Bi$_{4}$Te$_{3}$ (No. 166)
functional: GFN1-xTB (tight binding)
unit cell volume (hexagonal axes): 1318 Å³
number of formula units Z: 6
volume per atom: 31.39 Å³

CdLiCsTe$_{2}$ (No. 119)
functional: r²SCAN
cell volume: 345.2 Å³
number of formula units Z: 2

ordered HfS$_{1.5}$Se$_{0.5}$ (No. 6)
functional: LDA
unit-cell volume: 128.0 Å³
number of atoms in the cell: 6

HfWC (P31m)
functional: PBEsol
cell volume: 123.5 Å³
number of atoms in the cell: 9

VFe4Pd (F-43m)
functional: OFR2
remark: doubtful
volume of the conventional unit cell (24 atoms): 287.3 Å³

Ti$_{4}$GaSe$_{8}$ (No. 166)
functional: r²SCAN
unit cell volume (hexagonal axes, Z = 3): 900.5 Å³
volume per atom: 23.09 Å³

cubic double perovskite TaCrSr$_{2}$O$_{6}$
functional: r2SCAN+U
unit cell volume: 492.0 Å³
number of formula units Z: 4

P$_{2}$TeO$_{7}$ (No. 2)
functional: rev-vdW-DF2
volume of the conventional unit cell (20 atoms): 256.8 Å³

half-Heusler IrTiAs
functional: MS0
unit-cell volume (Z = 4): 203.4 Å³

CSiO4 (P21)
functional: PBE
cell volume V: 124.2 Å³
number of formula units Z: 2

YCuSe2 (P3m1)
functional: r2SCAN+rVV10
cell volume V (Z = 1): 91.00 Å³

B2 CuTi (Pm-3m)
functional: MACE-MPA-0 (machine-learned potential)
unit-cell volume (2 atoms): 29.19 Å³